Calculated properties

At the r2SCAN shifted to the HSE06 gap level, K2HgF4 (Fdd2) shows a refractive index at 589 nm (along a) of 1.62, a refractive index at 589 nm (along b) of 1.60 and a refractive index at 589 nm (along c) of 1.57. According to r2SCAN, LaMg4Zn8 (I4/mmm) has a shear modulus of 49.2 GPa, a Young's modulus of 119 GPa, a Poisson ratio of 0.21, a density of 5.52 g/cm³, a hydrostatic bulk modulus of 68.7 GPa and a universal anisotropy index of 0.20. According to r2SCAN+rVV10, cubic BeSe(110)/post-perovskite CaPtO3(110) has a work of separation of 2.16 J/m², a shortest distance across of 1.53 Å and an interface dipole of -0.01 eV. At the HSE06 level, Hf2GeSiO8 (I-4) shows a calculated least direct gap of 6.66 eV, a density of 8.10 g/cm³ and an energy above competing phases of 44 meV/atom. According to PBEsol, orthorhombic FeS2 has a calculated band gap of 0.91 eV. At the PBEsol, with HSE06's band energies level, Zn4SiO6 (P3) (carriers: electrons) shows an electron mobility from full matrix elements, along the best axis of 94 cm²/(V s), an electron mobility in the basal plane, where the crystal is tetragonal, trigonal or hexagonal of 94 cm²/(V s), an electron mobility along c of 85 cm²/(V s), a weighted electron mobility, the mobility times the density-of-states mass to the power 3/2 of 19 cm²/(V s), a momentum relaxation time of electrons of 18 fs and a size of the Seebeck coefficient with 10¹⁸ electrons per cm³, by that model of 320 μV/K. According to r2SCAN, K2Na3P3O10 (C2/c) has a nearest neighbours (P–O) of 1.50 Å, a nearest neighbours (Na–O) of 2.34 Å and a nearest neighbours (K–O) of 2.77 Å. According to r2SCAN, ordered Ba1.5Ca0.5Sn (Ibam) has an electron effective mass of 0.22 m_e. According to r2SCAN, a (010)-oriented surface of VGaB (Cmcm) has a surface energy of 0.92 J/m2. At the r2SCAN level, CaZn2TeO6 (R3) shows an electronic permittivity of 3.81, an ionic permittivity of 11.8, a refractive index of 1.95, a birefringence of 0.040, a reflectance below the gap of 0.104 and an electronic polarisability of 13.6 Å³ per formula unit. According to HSE06, WRh7 (Fm-3m) has a density of states within about 0.2 eV of the Fermi level of 0.673 states/eV per atom, a shear modulus (Hill average) of 186.6 GPa, a Young's modulus (Hill average) of 465.8 GPa, an elastic constant C11 of 501.2 GPa, an elastic constant C12 of 212.1 GPa and an elastic constant C44 of 221.3 GPa. At the r2SCAN+U level, CaCrGe2O6 (P21/c) shows a formation energy of -2.24 eV/atom. At the r2SCAN level, CaCr2Se4 (P2/m) (absolute temperature 600 K) shows a lattice thermal conductivity of 3.3 W/(m K), an isotopically pure lattice thermal conductivity of 3.4 W/(m K), a lattice thermal conductivity in 100 nm grains of 2.8 W/(m K), a lattice thermal diffusivity of 1.9 mm²/s, an isochoric heat capacity of 1.78 MJ/(m³ K) and a heat capacity weighted anharmonic linewidth percent of frequency of 2.3. According to r2SCAN, La4O4S3 (Amm2) (remark: signs depend on the cell's orientation) has an ions' part of the Pockels coefficient (r13) of 1.53 pm/V, an ions' part of the Pockels coefficient (r33) of 1.11 pm/V, an ions' part of the Pockels coefficient (r51) of -0.10 pm/V, an ions' part of the Pockels coefficient (r23) of -0.24 pm/V and an ions' part of the Pockels coefficient (r42) of -0.06 pm/V. At the r2SCAN level, Mn3Zr3S8 (R-3m) (remark: metallic, and in good metals electrons carry most of the heat) shows a bulk over shear modulus of 2.97, a longitudinal sound speed of 5.37 km/s, a transverse sound speed of 2.59 km/s, a mean sound speed of 2.91 km/s, a Debye temperature of 313 K and a minimum lattice thermal conductivity of 0.77 W/(m K). According to r2SCAN+U, Sr2MgCrO6 (Fm-3m) has a magnetic moment of 0.00 μB/atom. At the r2SCAN level, Sr2ZnCdO2Te2 (Cm) shows a volume of 25.0 Å³/atom. According to Boltzmann equation in r2SCAN, spinel ZnRh2O4 has a share of the lattice thermal conductivity that is tunnelling between modes at 300 K by the Boltzmann equation in r2SCAN of 0.79 %, a ratio of the best direction's lattice thermal conductivity to the worst's at 300 K by the Boltzmann equation in r2SCAN of 1.00, a lattice thermal conductivity in its worst direction at 300 K by the Boltzmann equation in r2SCAN of 52.38 W/(m K), a mean width of the phonons, as a share of their frequency, in r2SCAN at 300 K of 0.3 % and a mean lattice thermal conductivity at 300 K by the Boltzmann equation in r2SCAN of 52.38 W/(m K). At the r2SCAN level, NaY(CO3)F2 (Pnma) shows a vibrational free energy (50 K) of 80 meV/atom, a vibrational free energy (100 K) of 78 meV/atom, a vibrational free energy (200 K) of 67 meV/atom, a vibrational free energy (298 K) of 49 meV/atom, a vibrational free energy (600 K) of -41 meV/atom and a vibrational free energy (1000 K) of -214 meV/atom. According to HSE06, the Ru_Hf defect in HfO2 glass (remark: this method missed its lab check; a learned potential made the glass) has a standard deviation over sites of the vertical level above valence band (charge -2 to -1) of 0.36 eV. At the r2SCAN+rVV10 level, NaTl3U2Te6 (C2/m) shows a magnetic moment of 0.33 μB/atom. According to r2SCAN, CaRuAsF (P4/nmm) has an electrons per atom (filled shells, F 2p) of 5.8 and a band centre from the Fermi level (filled shells, F 2p) of -7.02 eV. At the r2SCAN+D3(BJ)-ATM level, a neutral Se-on-P antisite in Zn4P6N12Se (I-43m) (46-atom cell) shows a net spin moment of the cell of 1 μB and a largest spin moment on one atom of 0.145 μB. At the r2SCAN level, HoMnFeSiC (C2/m) shows a formation energy of -0.50 eV/atom.